YIr₂Ge₂ (space group I4/mmm); DFT-r2SCAN; EFG V_zz (Y) -4.07 ×10²¹ V/m²; EFG asymmetry parameter η at the Y site 0.00; EFG V_zz (Ge) 2.75 ×10²¹ V/m²; EFG asymmetry parameter η at the Ge site 0.00; abs(C_Q) for Ge 13.0 MHz; highest nuclear quadrupole resonance frequency of germanium 2.17 MHz
PbCdSSe (space group R3m); DFT-PBEsol; stiffness matrix element C13 51.95 GPa; stiffness matrix element C33 93.05 GPa; stiffness matrix element C44 30.70 GPa; VRH Poisson's ratio 0.329; polycrystalline longitudinal sound velocity 3.666 km s⁻¹; aggregate shear-wave velocity V_S 1.851 km s⁻¹
InSbSe (space group Pm), sheet, 4 layers; r2SCAN+rVV10; cleaving energy 0.30 J m⁻²
monoclinic triiron tetraselenide; r2SCAN+rVV10; formation energy from the elements -0.33 eV per atom; vs experimental value: formation enthalpy = -50.7 kcal/mol (298 K)